Simulation summary

Ag2FeGeS4 (I-4), 300 K by DFT (r2SCAN) → phonon frequency at 50% of cumulative κ_lat (grain size 100 nm) 34 1/cm, phonon frequency at 90% of cumulative κ_lat (grain size 100 nm) 124 1/cm
lithium nickel fluorosulfate (P-1), 300 K by r2SCAN+U → phonon frequency at 50% of cumulative κ_lat (grain size 100 nm) 74 1/cm, phonon frequency at 90% of cumulative κ_lat (grain size 100 nm) 203 1/cm
RhSbS (Pca21), at 600 K by DFT (r2SCAN) → phonon frequency at 50% of cumulative κ_lat (grain size 100 nm) 78 1/cm, phonon frequency at 90% of cumulative κ_lat (grain size 100 nm) 140 1/cm
CuPS3 (P4_2/mnm), 600 K by DFT (r2SCAN) → phonon frequency at 50% of cumulative κ_lat (grain size 100 nm) 41 1/cm, phonon frequency at 90% of cumulative κ_lat (grain size 100 nm) 78 1/cm
Nb3O6Ti (R-3), 300 K by r2SCAN+U → phonon frequency at 50% of cumulative κ_lat (grain size 100 nm) 82 1/cm, phonon frequency at 90% of cumulative κ_lat (grain size 100 nm) 216 1/cm
AsSbSnZn (Cc), 600 K by r2SCAN+rVV10 → phonon frequency at 50% of cumulative κ_lat (grain size 100 nm) 46 1/cm, phonon frequency at 90% of cumulative κ_lat (grain size 100 nm) 105 1/cm
NaSr3Gd(PO4)3F (P-3), at 300 K by DFT (r2SCAN) → phonon frequency at 50% of cumulative κ_lat (grain size 100 nm) 53 1/cm, phonon frequency at 90% of cumulative κ_lat (grain size 100 nm) 162 1/cm
alpha-boron trioxide (P3_121), 300 K by DFT (r2SCAN) → phonon frequency at 50% of cumulative κ_lat (grain size 100 nm) 140 1/cm, phonon frequency at 90% of cumulative κ_lat (grain size 100 nm) 563 1/cm
Cu2Ga2STe3 (C2), 600 K by r2SCAN+rVV10 → phonon frequency at 50% of cumulative κ_lat (grain size 100 nm) 45 1/cm, phonon frequency at 90% of cumulative κ_lat (grain size 100 nm) 81 1/cm
B2BaS4 (P2_1/c), 300 K by DFT (r2SCAN) → phonon frequency at 50% of cumulative κ_lat (grain size 100 nm) 56 1/cm, phonon frequency at 90% of cumulative κ_lat (grain size 100 nm) 307 1/cm
DyP5 (P2_1/m), 600 K by DFT (r2SCAN) → phonon frequency at 50% of cumulative κ_lat (grain size 100 nm) 66 1/cm, phonon frequency at 90% of cumulative κ_lat (grain size 100 nm) 166 1/cm
nickel(II) sulfate (Cmcm), 300 K by r2SCAN+U → phonon frequency at 50% of cumulative κ_lat (grain size 100 nm) 117 1/cm, phonon frequency at 90% of cumulative κ_lat (grain size 100 nm) 229 1/cm
Sr3GeO5 (P4/ncc), at 600 K by DFT (r2SCAN) → phonon frequency at 50% of cumulative κ_lat (grain size 100 nm) 61 1/cm, phonon frequency at 90% of cumulative κ_lat (grain size 100 nm) 195 1/cm
Ba3MnS6U (R-3c), 300 K by r2SCAN+rVV10 → phonon frequency at 50% of cumulative κ_lat (grain size 100 nm) 46 1/cm, phonon frequency at 90% of cumulative κ_lat (grain size 100 nm) 173 1/cm
B4DyW (Pbam), 600 K by DFT (r2SCAN) → phonon frequency at 50% of cumulative κ_lat (grain size 100 nm) 104 1/cm, phonon frequency at 90% of cumulative κ_lat (grain size 100 nm) 412 1/cm
rock-salt CaS (Fm-3m), at 300 K by DFT (r2SCAN) → phonon frequency at 50% of cumulative κ_lat (grain size 100 nm) 146 1/cm, phonon frequency at 90% of cumulative κ_lat (grain size 100 nm) 226 1/cm
barium manganese arsenide (I4/mmm), 300 K by DFT (r2SCAN) → phonon frequency at 50% of cumulative κ_lat (grain size 100 nm) 68 1/cm, phonon frequency at 90% of cumulative κ_lat (grain size 100 nm) 184 1/cm
Ba2O8P2Pd (C2/m), 300 K by DFT (r2SCAN) → phonon frequency at 50% of cumulative κ_lat (grain size 100 nm) 56 1/cm, phonon frequency at 90% of cumulative κ_lat (grain size 100 nm) 223 1/cm
Cr3InMn2Se8 (R-3m), 300 K by DFT (r2SCAN) → phonon frequency at 50% of cumulative κ_lat (grain size 100 nm) 54 1/cm, phonon frequency at 90% of cumulative κ_lat (grain size 100 nm) 135 1/cm
Ba6S5Se (C2/m), 600 K by r2SCAN+rVV10 → phonon frequency at 50% of cumulative κ_lat (grain size 100 nm) 49 1/cm, phonon frequency at 90% of cumulative κ_lat (grain size 100 nm) 96 1/cm
ErAsTe (Pnma), at 300 K by DFT (r2SCAN) → phonon frequency at 50% of cumulative κ_lat (grain size 100 nm) 64 1/cm, phonon frequency at 90% of cumulative κ_lat (grain size 100 nm) 121 1/cm
FeMgO7P2 (P-1), 600 K by r2SCAN+U → phonon frequency at 50% of cumulative κ_lat (grain size 100 nm) 78 1/cm, phonon frequency at 90% of cumulative κ_lat (grain size 100 nm) 340 1/cm
O19Os4Sr7 (C2/m), 600 K by DFT (r2SCAN) → phonon frequency at 50% of cumulative κ_lat (grain size 100 nm) 54 1/cm, phonon frequency at 90% of cumulative κ_lat (grain size 100 nm) 268 1/cm
copper titanate (P-1), 300 K by DFT (r2SCAN) → phonon frequency at 50% of cumulative κ_lat (grain size 100 nm) 94 1/cm, phonon frequency at 90% of cumulative κ_lat (grain size 100 nm) 277 1/cm
Cr4GeTe8 (F-43m), 300 K by r2SCAN+rVV10 → phonon frequency at 50% of cumulative κ_lat (grain size 100 nm) 39 1/cm, phonon frequency at 90% of cumulative κ_lat (grain size 100 nm) 80 1/cm
AlCuGeSe4 (I-4), 300 K by DFT (r2SCAN) → phonon frequency at 50% of cumulative κ_lat (grain size 100 nm) 48 1/cm, phonon frequency at 90% of cumulative κ_lat (grain size 100 nm) 83 1/cm
FeNbTe3 (P2_1/m), 300 K by r2SCAN+rVV10 → phonon frequency at 50% of cumulative κ_lat (grain size 100 nm) 48 1/cm, phonon frequency at 90% of cumulative κ_lat (grain size 100 nm) 88 1/cm
As2Ca2Mg (Cmc2_1), 300 K by r2SCAN+rVV10 → phonon frequency at 50% of cumulative κ_lat (grain size 100 nm) 67 1/cm, phonon frequency at 90% of cumulative κ_lat (grain size 100 nm) 140 1/cm
BaLu2O4 (Pnma), 600 K by DFT (r2SCAN) → phonon frequency at 50% of cumulative κ_lat (grain size 100 nm) 72 1/cm, phonon frequency at 90% of cumulative κ_lat (grain size 100 nm) 145 1/cm